Computed values

DFT (PBE) run on CaFe3O5 in Cmcm, orthorhombic finished: net magnetic moment = 0.00 μB per formula unit
PBEsol+SOC run on VW3Se7Te in P3m1, trigonal (remark: another spin order may be lower) finished: total spin moment = 0.84 μB/formula unit
DFT-LDA run on TiNi4 in R-3m, rhombohedral (remark: another spin order may be lower) finished: magnetic moment per formula unit = 1.19 μB
DFT (PBE) run on Cs2Cu2HfSe4 in P42/mcm finished: net magnetic moment = 0.00 μB per formula unit
r2SCAN meta-GGA run on Zr2FeGe2 in C2/m, monoclinic finished: magnetic moment per formula unit = 0.00 μB
SCAN+rVV10 run on Mn6Si3Ge in R3m (remark: another spin order may be lower) finished: net magnetic moment = 15.58 μB per formula unit
r2SCAN+rVV10 run on CsErS2 in R-3m, rhombohedral (remark: 4f moments left out) finished: magnetic moment per formula unit = 0.00 μB
DFT (PBEsol) run on B2 RhFe in Pm-3m, cubic finished: magnetic moment per formula unit = 4.20 μB
r2SCAN meta-GGA run on MnS in P63/mmc, hexagonal (remark: not the ground state) finished: magnetic moment per formula unit = 4.99 μB
DFT (PBE) run on HfOS in R3m, rhombohedral finished: net moment m per formula unit = 0.00 μB
optB86b-vdW run on SbSeI in Pnma, orthorhombic finished: total magnetic moment per formula unit = 0.00 μB
r2SCAN meta-GGA run on CoBO3 in R-3c, rhombohedral finished: total spin moment = 0.00 μB/formula unit
HSE06 hybrid DFT run on Mn4Fe3RuNi4Ga4 in P-43m (remark: another spin order may be lower) finished: net moment per formula unit = 25.50 μB
r2SCAN+rVV10 run on UNI2 in Immm, orthorhombic finished: net moment = 0.00 μB/formula unit
PBE+U run on CsMnTlO3 in Cmcm, orthorhombic finished: net moment = 0.00 μB/formula unit
r2SCAN meta-GGA run on Ti11Mo5N15 in P4mm, tetragonal finished: magnetic moment per formula unit = 0.00 μB
RPBE run on rock-salt FeO (remark: other calculations of this phase find no net moment) finished: magnetic moment = 4.0 μB per formula unit
r2SCAN+rVV10 run on Sc2Rh3Pb in P4/mmm finished: total spin moment per formula unit = 0.00 μB
r2SCAN meta-GGA run on AgBi2O4 in P4/ncc finished: magnetic moment = 0.00 μB per formula unit
r2SCAN+rVV10 run on RbClF4 in I4/mcm, tetragonal finished: net moment = 0.00 μB/formula unit
r2SCAN meta-GGA run on AlCr3S4 in Pm-3m finished: net moment per formula unit = 4.05 μB
r2SCAN meta-GGA run on CsTlHfF6 in P3m1, trigonal finished: total spin moment per formula unit = 0.00 μB
r2SCAN+U+rVV10 run on CuMgTeSe3O10 in P1, triclinic finished: total magnetic moment per formula unit = 0.00 μB
r2SCAN+U run on Cu4OsNb3O12 in R-3 finished: net moment m per formula unit = 0.00 μB
r2SCAN meta-GGA run on Ru2AlGe in Fm-3m, cubic finished: net moment per formula unit = 0.00 μB
PBE+U run on Ba3PtVO6 in R-3c, rhombohedral finished: total spin moment per formula unit = 0.00 μB
r2SCAN+U run on Cs3Mo2O8 in P1, triclinic finished: net moment = 0.00 μB/formula unit
r2SCAN meta-GGA run on Ca2YSi4 in P-4m2, tetragonal finished: net magnetic moment = 0.62 μB/formula unit
r2SCAN meta-GGA run on Cs2NbOF5 in I4mm finished: total spin moment per formula unit = 0.00 μB
DFT (PBEsol) run on Fe2IrRh3Pt3 in Cm, monoclinic (remark: not the ground state) finished: net moment per formula unit = 6.34 μB
r2SCAN+rVV10 run on HoPO4 in I41/amd, tetragonal (remark: 4f moments left out) finished: magnetic moment = 0.00 μB/formula unit
DFT (PBEsol) run on LuMn2O6 in P-31m, trigonal (remark: another spin order may be lower) finished: total magnetic moment = 5.00 μB/formula unit